DFT results

[hybrid DFT (HSE06)] monoclinic HfO2 (space group P21/c), S on O's site next to interstitial O: metastable (−/2−) defect level above the top of the valence band = 2.65 eV, metastable (−/2−) defect level below the bottom of the conduction band = 3.03 eV
[DFT (r2SCAN)] tantalum pentoxide (Ta₂O₅) (space group C2/m): shear modulus μ = 63.6 GPa, tensile modulus = 174 GPa, Poisson's ratio = 0.37, volumetric mass density = 7.59 g/cm³, B = 214 GPa, universal anisotropy index (5G_V/GR + KV/KR − 6) = 2.5 [measured: Ta2O5 (phase not stated): shear modulus 58 GPa (effective C44 of textured sputtered film, surface acoustic waves), Young's modulus 140 GPa (deposited film), Poisson's ratio 0.23 (deposited film); Ta2O5 (α, tetragonal): density 8.53 g/cm³ (X-ray)]